Crystal, Symmetry, System, Theory, Lowest zone-centre optic mode frequency (negative when imaginary) [cm⁻¹], Average electronic part of the relative permittivity, Isotropically averaged refractive index n(λ → ∞)
monoclinic CsHF, No. 12, uniaxial strain ∥ [100]: +1.5%, r²SCAN, 33.65, 2.049, 1.431